First-principles data

Crystal, Space group, System, Theory, Gd isomer shift relative to the SmPd3 source [mm/s], Signed quadrupole coupling constant (QCC) of Gd [mm/s], Vzz(Gd) [×10²¹ V/m²], EFG asymmetry (Gd)
RbGdTe2, R-3m, 155Gd Mössbauer spectrum, r2SCAN+rVV10, 0.54, 0.38, 0.86, 0.08